Simulation summary

compound & space group & system & functional & remark & mean electron effective mass [electron masses] \\
\hline
Al2MoF9 & P-3m1 & - & r2SCAN+U & - & 5.40 \\
Sr$_{2}$MgSnO$_{5}$ (strontium magnesium tin oxide) & Cmc2$_{1}$ & - & r2SCAN & - & 0.37 \\
Ga$_{3}$AsSe$_{3}$ & Cm & - & r2SCAN+rVV10 & - & 0.14 \\
CsRb$_{2}$LuI$_{6}$ (cesium rubidium lutetium iodide) & R3 & - & r2SCAN+D3(BJ) & doubtful & 2.13 \\
RbKNaSb & F-43m & - & PBEsol & - & 0.09 \\
FeBr$_{2}$Cl & Imm2 & - & r2SCAN+U+rVV10 & - & 16.00 \\
paradamite (Zn$_{2}$(AsO$_{4}$)(OH)) & - & - & r2SCAN & - & 0.37 \\
Ga$_{5}$Sb$_{3}$Se$_{3}$ & Pmm2 & - & r2SCAN & doubtful & 0.19 \\
CaB$_{2}$ZrS$_{3}$O$_{3}$ & P1 & - & r2SCAN & - & 1.71 \\
orthorhombic Bi$_{2}$SiO$_{5}$ & Cmc2$_{1}$ & - & r2SCAN & - & 0.52 \\
MgIn$_{2}$CrF$_{6}$ (magnesium indium chromium fluoride) & I4/mmm & - & r2SCAN+U & - & 0.50 \\
C$_{12}$H$_{10}$F$_{3}$N$_{3}$O & P$\bar{1}$ & - & r2SCAN+rVV10 & - & 16.00 \\
Nd(HF)(BF$_{4}$)$_{2}$F & P2$_{1}$/m & - & r2SCAN & - & 3.70 \\
Rb$_{2}$CdF$_{4}$ (rubidium cadmium fluoride) & I4/mmm & - & vdW-DF3-opt1 & - & 0.50 \\
CaNp2Cl8 & C2/m & - & r2SCAN+rVV10 & - & 38.00 \\
C$_{6}$H$_{11}$N$_{3}$ & C2/c & - & r2SCAN+rVV10 & - & 5.10 \\
Ag2BeGeO4 & I-4 & - & r2SCAN & - & 0.34 \\
C$_{2}$H$_{6}$Te$_{2}$ & C2/c & - & r2SCAN+rVV10 & - & 0.44 \\
Ag$_{3}$NbS$_{4}$ (silver niobium sulfide) & P$\bar{4}$3m & - & r2SCAN+rVV10 & - & 1.50 \\
ZnNi2O4 & I41/a & - & r2SCAN+U & - & 1.10 \\
NaAg2TiF7 & Cm & - & TASK & doubtful & 4.43 \\
Li$_{4}$AgCl$_{5}$ (lithium silver chloride) & R3m & - & LDA & - & 0.67 \\
C$_{2}$H$_{3}$ON$_{5}$ & P2$_{1}$/m & - & r2SCAN+rVV10 & - & 4.20 \\
NaGaCr$_{2}$O$_{8}$ (sodium gallium chromium oxide) & C2/m & under biaxial strain of +3.6% in the (100) plane, other dimensions fixed & r2SCAN & - & 2.50 \\